DFT results

compound	space group	functional	result
SrFeN2	Cmce	PBEsol	volume of the unit cell 434.6 Å³; number of atoms in the cell 32
Ag2 Li2 S4 Ti1	C222	r2SCAN	volume of the unit cell (Z = 2) 440.2 Å³
caesium tantalate (CsTaO3)	C2/m	r²SCAN+rVV10	volume of the unit cell (Z = 8) 698.8 Å³
Ag2 Hf1 P2	C2/m	PET-OMat-S (machine-learned potential)	volume of the unit cell 184.4 Å³; number of atoms in the cell 10